Computed values

YMn2B2 (space group I4/mmm), neutral Mn vacancy, 25-atom cell; LDA; density of states within about 0.4 eV of the Fermi level 0.666 states/eV per atom; spin polarisation near the Fermi level 2.16 %; net spin moment of the cell 13.63 μB; largest spin moment on one atom 2.026 μB
Ti4Pd2Si3Ge (space group Amm2); r²SCAN; density of states within about 0.4 eV of the Fermi level 0.554 states/eV per atom; shear modulus (Hill average) 96.66 GPa; Young's modulus (Hill average) 242.0 GPa; energy of mixing from Ti2PdSi2 and Ti2PdGe2 in the P4/mbm structure 2.116 meV/atom; Poisson's ratio (Hill average) 0.252; longitudinal speed of sound in a polycrystal 6.841 km/s
Hf5Te4 (space group I4/m), La substituting for Hf (13-fold site), dopant: La, 6.67%; mBEEF; density of states within about 0.4 eV of the Fermi level 0.619 states/eV per atom
Zr4Mo4Al3Ga (space group Amm2), -2.4% (001) biaxial strain; PBEsol; density of states within about 0.4 eV of the Fermi level 0.527 states/eV per atom; mean in-plane stress, positive in tension -7.398 GPa
MnFeGa12 (space group Amm2), neutral Ga vacancy defect (next to 1 Fe, 9 Ga and 1 Mn), 28-atom host supercell; optB86b-vdW (remark: doubtful: a label or description may not fit the structure that was computed); density of states within about 0.4 eV of the Fermi level 0.395 states/eV per atom
Al3InSe4 (space group Pm-3m); PBEsol; density of states within about 0.4 eV of the Fermi level 0.439 states/eV per atom; shear modulus (Hill average) 19.15 GPa; Young's modulus (Hill average) 52.52 GPa; highest zone-centre vibration of the computed cell 184.5 cm⁻¹; energy of mixing from InSe and AlSe in the Fm-3m structure 41.33 meV/atom; Poisson's ratio (Hill average) 0.371
Y6RuO12 (space group R-3); LAK; density of states within about 0.4 eV of the Fermi level 0.348 states/eV per atom; spin polarisation near the Fermi level 56.16 %; largest spin moment on one atom 1.727 μB
Sc2CoP (space group Amm2); r2SCAN+rVV10; density of states within about 0.4 eV of the Fermi level 0.646 states/eV per atom
MnCo3Al2 (space group P4/mmm); r2SCAN+SOC; density of states within about 0.4 eV of the Fermi level 0.578 states/eV per atom; largest spin moment on one atom 3.208 μB; largest orbital moment on one atom, in size 0.023 μB
Nb3Mo2Rh (space group P4/mmm); r²SCAN; density of states within about 0.4 eV of the Fermi level 0.662 states/eV per atom; highest zone-centre vibration of the computed cell 261.4 cm⁻¹
CaAu3Ga2 (space group Cmmm); PBEsol; density of states within about 0.4 eV of the Fermi level 0.350 states/eV per atom; highest zone-centre vibration of the computed cell 235.3 cm⁻¹
Si4GeSn3 (space group P3m1), neutral Ge vacancy defect, 32-atom host supercell; MVS; density of states within about 0.4 eV of the Fermi level 0.161 states/eV per atom